Computed values

At the DFT-r2SCAN level, Cd1 Mg1 S4 Zn2 (No. 121) shows a work of adhesion to Ag(001) by r2SCAN of 0.62 J/m².